Calculated properties

According to DFT (r2SCAN), IrSrSiO₆ (space group #149) has a bulk elastic modulus of 124 GPa.

At the DFT (r2SCAN) level, Cu₂AuAl intermetallic (space group #59) shows an imaginary part of the dielectric constant due to interband transitions at 3 eV of 12 and an imaginary part of the dielectric constant due to interband transitions at 5 eV of 5.9.